{"formula": "Pd2Sr3O5", "sg": "Immm", "xc": "DFT-HSE06", "calculated direct band gap [eV]": 1.55, "calculated Eg (with SOC) [eV]": 1.47, "calculated min. direct gap (incl. SOC) [eV]": 1.56}
{"formula": "ThCr2Si2-type Pd2BaAs2", "xc": "DFT-r2SCAN", "calculated density [g/cc]": 7.80, "decomposition energy (negative if stable) [meV atom⁻¹]": 25, "atomization energy per atom [eV per atom]": 4.02, "electronic density of states at the Fermi level N(EF) [per eV per atom]": 0.43}
{"formula": "Sc3BN", "sg": "R-3m", "xc": "anisotropic Eliashberg theory in PBEsol", "superconducting transition temperature from anisotropic Eliashberg theory [K]": 0.0}
{"formula": "Lu3PO3", "sg": "C2/m", "xc": "r2SCAN + SOC", "spin-splitting energy ΔE (VB) [meV]": 0.00, "spin-splitting parameter α of the valence band [eV Å]": 0.00, "CB spin splitting [meV]": 0.00, "conduction-band spin-splitting coefficient α [eV Å]": 0.00}
{"formula": "Y5Co2Al", "sg": "I4/mcm", "xc": "DFT-r2SCAN", "logarithmic derivative of the magnetic moment with respect to volume": 1.49, "bulk modulus of elasticity [GPa]": 56.4}
{"formula": "CuAl2-type In2Ag", "case": "biaxial ε∥ = -3%, (110) plane", "xc": "DFT-HSE06", "calculated band gap [eV]": 0.00, "expt.": "unstrained In2Ag (C16, I4/mcm): band gap 0 eV (a metal, no gap)"}
{"formula": "LaCl2F", "sg": "C2/c", "xc": "DFT-r2SCAN", "cell volume per atom [A^3/atom]": 24.1}
{"formula": "NpNaRbBr6", "sg": "P-31c", "xc": "r2SCAN+rVV10", "electron effective mass for density of states calculations [mₑ]": 9.1, "effective DOS Nc (T = 300 K) [cm⁻³]": 6.9e+20, "energy difference from the first conduction band to the next with the same spin [eV]": 0.00, "spin splitting between the conduction band edges [eV]": 0.62, "effective mass (holes) [mₑ]": 17, "m*_DOS,h [mₑ]": 10}
{"formula": "P-42_1m BaTe3(001) covered by I-42d SiO2(110)", "xc": "r2SCAN+rVV10", "closest atomic contact across the interface [angstrom]": 2.36}
{"formula": "OsMnRbO6", "sg": "P312", "xc": "DFT-r2SCAN", "in-plane (ab) electron effective mass [mₑ]": 5.1, "c-axis electron effective mass [mₑ]": 40}
{"formula": "Ti4CuZn5", "sg": "P4/mmm", "xc": "DFT-r2SCAN", "interband ε2 at 3 eV": 16, "interband ε2 at 5 eV": 8.7}
{"formula": "NpMgKCl6", "sg": "P-31c", "xc": "r2SCAN+U", "distance between the nearest magnesium and chlorine atoms [angstrom]": 2.52, "distance between the nearest neptunium and chlorine atoms [angstrom]": 2.76, "distance between the nearest potassium and chlorine atoms [angstrom]": 3.15}
{"formula": "Ba3ZrTi2O9", "sg": "P-3m1", "case": "electrons", "xc": "HSE06 + SOC", "900 K Seebeck coefficient when doped to 1e+18 carriers per cubic centimeter [μV K⁻¹]": -752, "900 K Seebeck coefficient when doped to 1e+19 carriers per cubic centimeter [μV K⁻¹]": -554, "900 K Seebeck coefficient when doped to 1e+20 carriers per cubic centimeter [μV K⁻¹]": -357, "900 K Seebeck coefficient when doped to 1e+21 carriers per cubic centimeter [μV K⁻¹]": -169}
{"formula": "scheelite-type zirconium silicate", "case": "Si_i, growth conditions giving the lowest defect formation energy", "xc": "r2SCAN with HSE06 band edges", "remark": "further charges may be stable", "defect formation energy at mid-gap [eV]": 2.27}
{"formula": "hafnium pyroarsenate", "sg": "P6_3/m", "xc": "DFT-HSE06", "net spin moment [μB/atom]": 0.00}
{"formula": "Te-for-N substitution at the Pd/GaN interface, Pd(001) on GaN(0001)", "case": "impurity sheet density 1.42×10¹⁴ cm⁻²", "xc": "DFT-HSE06", "remark": "the cell has a built-in field; an idealized interface; the same calculation in r2SCAN failed its lab check on Si and Ge", "electron Schottky barrier height [eV]": 1.54, "hole Schottky barrier height [eV]": 1.65}